First-principles data

formula & space group & method & result \\
\hline
AsO₄Sc & P2₁/c & r2SCAN & volume of the unit cell (Z = 2) 125.1 Å³ \\
PoTeY₂ & P4/mmm & HSE06 & volume of the unit cell (4 atoms) 120.5 Å³ \\
Mn₄Nb₂O₉ & P3̄c1 & PBE0 & unit cell volume (30 atoms) 349.2 Å³ \\
AgFe₃Pd₁₂ & P4/mmm & r2SCAN & volume of the conventional unit cell 234.4 Å³; number of atoms in the cell 16 \\
CuF₃H₄N & Fdd2 & r2SCAN+U & cell volume 1256 Å³; number of formula units Z 16 \\
Ca₅MgSTe₅ & Cm & r2SCAN & unit-cell volume (Z = 2) 722.6 Å³; volume per atom 30.11 Å³ \\
Cr2Ir & Cmcm & PET-OMat-S (machine-learned potential) & unit cell volume 154.0 Å³; number of atoms in the cell 12 \\
Er₂O₇Zr₂ & C2/m & PBEsol & unit-cell volume (Z = 2) 351.0 Å³; volume per atom 15.95 Å³ \\
Fe₃GaP & Pm3̄m & PBE & volume of the conventional unit cell (Z = 1) 73.61 Å³ \\
In2TeSe & R3m & PBE+D4 & cell volume (hexagonal axes) 383.7 Å³; number of atoms in the cell 12 \\
Ag₂Rb & P6/mmm & r2SCAN+rVV10 & unit cell volume 93.60 Å³; number of formula units Z 1 \\
half-Heusler AsIrZr & - & r2SCAN & unit cell volume 229.6 Å³; number of formula units Z 4; volume per atom 19.13 Å³ \\
PdNiGe & P4/nmm & PET-OMAD-S (machine-learned potential) & unit cell volume (Z = 2) 79.53 Å³ \\
ZrTiAg & P4/nmm & EAM (force field) & cell volume V 118.2 Å³; number of formula units Z 2 \\
CdO₃Si & R32 & MACE-MPA-0 (machine-learned potential) & unit cell volume (hexagonal axes, 30 atoms) 314.6 Å³ \\
Pb₂SSe & P4/mmm & r2SCAN & conventional cell volume 112.4 Å³; number of formula units Z 1 \\
Cu₃Si & P6₃/mmc & r2SCAN & cell volume V (8 atoms) 93.12 Å³ \\
Ti2AlC MAX phase & P63/mmc & MS2 & unit cell volume (8 atoms) 110.4 Å³; volume per atom 13.81 Å³ \\
B₂NP & P6̄m2 & rev-vdW-DF2 & volume of the conventional unit cell (Z = 1) 48.79 Å³; volume per atom 12.20 Å³ \\
BaNiO₃Sr & Imm2 & CHGNet 0.3.0 (machine-learned potential) & cell volume 197.0 Å³; number of formula units Z 2 \\
Cr2Fe3Ni9P7 & P-6 & r2SCAN & unit cell volume (21 atoms) 236.9 Å³; volume per atom 11.28 Å³ \\
AcLi₄Na₂P₄Sc & C2/m & PET-OMat-S (machine-learned potential) & unit cell volume 445.7 Å³; number of formula units Z 2 \\
B2 HgMn & - & AM05 & unit-cell volume (2 atoms) 32.31 Å³; volume per atom 16.16 Å³ \\
Nb3Ti2N5 & I4/mmm & PBE & volume of the conventional unit cell (Z = 2) 208.8 Å³; volume per atom 10.44 Å³ \\
antiperovskite AlCLa₃ & - & r2SCAN & unit-cell volume 142.2 Å³; number of formula units Z 1; volume per atom 28.44 Å³ \\
Cs₃F₁₁K₂Ni₃ & P4mm & r2SCAN+U & cell volume 309.1 Å³; number of formula units Z 1 \\
AlB5P6 & Amm2 & PBE+D3 & unit cell volume (24 atoms) 416.2 Å³ \\
Cd₃S₂Se₂Zn & Fmm2 & Stillinger-Weber (force field) & unit cell volume 798.2 Å³; number of formula units Z 4; volume per atom 24.95 Å³ \\
AlInN₂ & I4̄2d & PET-OMAD-S (machine-learned potential) & unit cell volume 203.8 Å³; number of formula units Z 4 \\
beta-N₄Si₃ & - & PET-OMat-S (machine-learned potential) & unit cell volume (Z = 2) 148.6 Å³ \\
Ti3Ni3Ga2B & Amm2 & PBEsol & volume of the unit cell 226.8 Å³; number of atoms in the cell 18 \\
AsB₃N₂ & R32 & rVV10 & unit cell volume (hexagonal axes, 36 atoms) 482.0 Å³ \\